Computed values

1. Al12 Co1 Fe1 in #38: DFT (r2SCAN) plasma frequency 3.48 eV, rms Fermi velocity 4.51 ×10⁵ m/s, resistivity times mean free path 19.8 ×10⁻¹⁶ Ω m², lowest plasma frequency 2.92 eV, highest plasma frequency 3.78 eV, resistivity times mean free path along best axis 15.7 ×10⁻¹⁶ Ω m²
2. Au2 In1 Sr1 Zn2 in #164: DFT (r2SCAN) plasma frequency 6.32 eV, rms Fermi velocity 9.77 ×10⁵ m/s, resistivity times mean free path 12.9 ×10⁻¹⁶ Ω m², lowest plasma frequency 3.18 eV, highest plasma frequency 7.41 eV, resistivity times mean free path along best axis 9.85 ×10⁻¹⁶ Ω m²
3. Ir2 Nb1 Pt1 in #123: DFT (r2SCAN) plasma frequency 4.99 eV, rms Fermi velocity 4.87 ×10⁵ m/s, resistivity times mean free path 10.7 ×10⁻¹⁶ Ω m², lowest plasma frequency 4.84 eV, highest plasma frequency 5.06 eV, resistivity times mean free path along best axis 10.3 ×10⁻¹⁶ Ω m²
4. B2 Lu1 Rh3 in #191: DFT (r2SCAN) plasma frequency 4.90 eV, rms Fermi velocity 5.82 ×10⁵ m/s, resistivity times mean free path 12.7 ×10⁻¹⁶ Ω m², lowest plasma frequency 2.85 eV, highest plasma frequency 7.46 eV, resistivity times mean free path along best axis 5.83 ×10⁻¹⁶ Ω m²
5. N4 Ta1 Ti3 in #221: DFT (r2SCAN) plasma frequency 8.55 eV, rms Fermi velocity 8.06 ×10⁵ m/s, resistivity times mean free path 5.54 ×10⁻¹⁶ Ω m²
6. Al1 Ga2 Y5 in #140: DFT (r2SCAN) plasma frequency 1.81 eV, rms Fermi velocity 2.28 ×10⁵ m/s, resistivity times mean free path 37.5 ×10⁻¹⁶ Ω m², lowest plasma frequency 1.49 eV, highest plasma frequency 1.95 eV, resistivity times mean free path along best axis 32.6 ×10⁻¹⁶ Ω m²
7. Sn4 V1 in #229: DFT (r2SCAN) plasma frequency 3.69 eV, rms Fermi velocity 5.31 ×10⁵ m/s, resistivity times mean free path 22.6 ×10⁻¹⁶ Ω m²
8. Cr4 Ge1 N2 Sn1 in #187: DFT (r2SCAN) plasma frequency 3.20 eV, rms Fermi velocity 6.14 ×10⁵ m/s, resistivity times mean free path 29.6 ×10⁻¹⁶ Ω m², lowest plasma frequency 1.62 eV, highest plasma frequency 3.75 eV, resistivity times mean free path along best axis 21.5 ×10⁻¹⁶ Ω m²
9. Ta2V4Ga3C3 in C2/c: DFT (r2SCAN) plasma frequency 3.16 eV, rms Fermi velocity 2.91 ×10⁵ m/s, resistivity times mean free path 15.6 ×10⁻¹⁶ Ω m², lowest plasma frequency 1.85 eV, highest plasma frequency 3.67 eV, resistivity times mean free path along best axis 12.0 ×10⁻¹⁶ Ω m²
10. Ge3 Rh4 Sb1 in #6: DFT (r2SCAN) plasma frequency 3.59 eV, rms Fermi velocity 5.00 ×10⁵ m/s, resistivity times mean free path 21.2 ×10⁻¹⁶ Ω m², lowest plasma frequency 1.81 eV, highest plasma frequency 5.27 eV, resistivity times mean free path along best axis 10.9 ×10⁻¹⁶ Ω m²
11. Bi1 S3 Sc6 in #11: DFT (r2SCAN) plasma frequency 1.59 eV, rms Fermi velocity 2.00 ×10⁵ m/s, resistivity times mean free path 42.8 ×10⁻¹⁶ Ω m², lowest plasma frequency 1.04 eV, highest plasma frequency 2.18 eV, resistivity times mean free path along best axis 25.3 ×10⁻¹⁶ Ω m²
12. As4 Ni3 Pd1 Y2 in #115: DFT (r2SCAN) plasma frequency 3.90 eV, rms Fermi velocity 5.41 ×10⁵ m/s, resistivity times mean free path 18.5 ×10⁻¹⁶ Ω m², lowest plasma frequency 3.04 eV, highest plasma frequency 4.26 eV, resistivity times mean free path along best axis 15.0 ×10⁻¹⁶ Ω m²
13. Al2 Pd8 Sb1 in #44: DFT (r2SCAN) plasma frequency 4.72 eV, rms Fermi velocity 5.64 ×10⁵ m/s, resistivity times mean free path 13.1 ×10⁻¹⁶ Ω m², lowest plasma frequency 4.47 eV, highest plasma frequency 5.14 eV, resistivity times mean free path along best axis 11.4 ×10⁻¹⁶ Ω m²
14. Bi3 Zn3 Zr10 in #189: DFT (r2SCAN) plasma frequency 2.14 eV, rms Fermi velocity 3.52 ×10⁵ m/s, resistivity times mean free path 40.6 ×10⁻¹⁶ Ω m², lowest plasma frequency 1.42 eV, highest plasma frequency 3.11 eV, resistivity times mean free path along best axis 22.2 ×10⁻¹⁶ Ω m²
15. Ge1 Ni1 Ta4 in #97: DFT (r2SCAN) plasma frequency 2.02 eV, rms Fermi velocity 2.33 ×10⁵ m/s, resistivity times mean free path 31.2 ×10⁻¹⁶ Ω m², lowest plasma frequency 1.83 eV, highest plasma frequency 2.36 eV, resistivity times mean free path along best axis 22.6 ×10⁻¹⁶ Ω m²
16. Al2 Pt3 in #164: DFT (r2SCAN) plasma frequency 6.30 eV, rms Fermi velocity 5.90 ×10⁵ m/s, resistivity times mean free path 9.63 ×10⁻¹⁶ Ω m², lowest plasma frequency 6.18 eV, highest plasma frequency 6.35 eV, resistivity times mean free path along best axis 9.28 ×10⁻¹⁶ Ω m²